[r²SCAN+U] Sr4Ta3VO12 in Im-3m: electronic DOS at the Fermi energy = 0.13 per eV per atom
[r²SCAN] SrCaPd4Ge2 in P-6m2: EFG tensor eigenvalue V_zz for Sr = -7.59 ×10²¹ V/m², EFG asymmetry parameter η at the Sr site = 0.00, absolute value of the nuclear quadrupole coupling constant of strontium = 56.0 MHz, max. NQR freq. (Sr) = 9.33 MHz, EFG tensor eigenvalue V_zz for Ca = -2.62 ×10²¹ V/m², EFG asymmetry parameter η at the Ca site = 0.00
[r²SCAN] As3MnRh6Si in No. 187: average volume per atom = 14.7 Å³/atom
[r²SCAN+rVV10] antimonene/InSe bilayer: E_bind = 11.4 meV Å⁻², vdW gap width = 3.71 Å, interface dipole potential step = -0.0779 eV
[DFT-LDA] Cr2FeS4 in No. 12: DOS near E_F (about ±0.2 eV) = 0.681 states/eV per atom
[r²SCAN] Co, (0001) slab, approximately 10 Å thick, with Rh on the outermost Co sites: calculated band gap = 0.00 eV
[r²SCAN+rVV10 shifted to the HSE06 gap] K2PdSeTe in No. 44: n_a(589 nm) = 3.88, refractive index n_b at 589 nm = 2.15, refractive index along the c axis at 589 nm = 3.13
[r²SCAN] Au0.254Al0.746 in No. 225, random substitutional alloy: heat of formation = -0.14 eV per atom
[r²SCAN+rVV10] 1T-HfTe2: mean Bader charge on hafnium atoms = 1.82 e, mean Bader charge on tellurium atoms = -0.91 e
[a thermal average over PBEsol's bands (fitted to HSE06's, with spin-orbit coupling)] AlCuTe4Zn2 in No. 82, carriers: electrons: conduction-band conductivity mass m*_σ based on HSE06 band energies = 0.155 m0
[r²SCAN+rVV10] Ge0.05Te0.59Se0.36 glass: ρ = 5.233 g/cm3, mean coordination = 2.276, average bond distance = 2.651 Å, energy of formation = 0.065 eV per atom
[r²SCAN] Hf2Pd3Au3 in R32: product of resistivity and electron mean free path along the least favourable axis = 16.8 ×10⁻¹⁶ Ω m²
[r²SCAN] BaHLaS2 in No. 129: average volume per atom = 25.9 Å³/atom
[r²SCAN] NbNiRhZn in No. 119: reflectivity for light of wavelength 450 nm = 54 %, reflectivity for light of wavelength 550 nm = 59 %, reflectivity for light of wavelength 633 nm = 56 %, reflectivity for light of wavelength 650 nm = 57 %
[r²SCAN] CuHfPd in No. 107, (110) face: surface energy per unit area = 1.71 J/m^2
[r²SCAN] CaGa2Ir2 in No. 129: reflectivity for light of wavelength 450 nm = 58 %, reflectivity for light of wavelength 550 nm = 59 %, reflectivity for light of wavelength 633 nm = 58 %, reflectivity for light of wavelength 650 nm = 58 %